AlZnNaF6 [No. 74]
functional: DFT (r2SCAN)
magnetic moment per formula unit: 0.00 μB

TaH2 [No. 225]
functional: DFT (r2SCAN)
total spin moment per formula unit: 0.00 μB

AgBS2 [I-42d]
functional: DFT (PBE)
magnetic moment per formula unit: 0.00 μB

Ni2Co4FeHf2 [No. 5]
functional: DFT (PBEsol)
remark: another spin order may be lower
magnetic moment per formula unit: 5.18 μB